At the PBE+U level, Gd12Co6Sn (Im-3) shows a cell volume of 950.4 Å³, a number of formula units Z of 2 and a volume per atom of 25.01 Å³.

According to PET-OMAD-S+D3(BJ) (machine-learned potential), Be2Br3Cl (Cm) has a unit cell volume of 283.4 Å³ and a number of formula units Z of 2.

According to PET-OMat-S (machine-learned potential), rock-salt PbTe (Fm-3m) has a volume of the unit cell of 283.9 Å³, a number of atoms in the cell of 8 and a volume per atom of 35.49 Å³.

At the r²SCAN level, Rb5BrF4 (R-3m) shows a unit-cell volume (hexagonal axes) of 761.4 Å³ and a number of atoms in the cell of 30.

At the r²SCAN level, NaPb2IO6 (Fm-3m) shows a unit cell volume (40 atoms) of 544.0 Å³.

At the r²SCAN level, YScPt4Ga2 (P-6m2) shows a volume of the unit cell (Z = 1) of 143.0 Å³.

At the r²SCAN+rVV10 level, Nb2SeO6 (P21) shows a unit cell volume of 1000 Å³ and a number of formula units Z of 8.

According to PET-MAD-S 1.6 (machine-learned potential), V2Al5 (P4/mbm) has a unit cell volume (Z = 2) of 215.1 Å³.